- GdB2 (AlB2 type, P6/mmm, Z = 1, high-pressure synthesis): unit cell volume (experimental) 37.46 Å³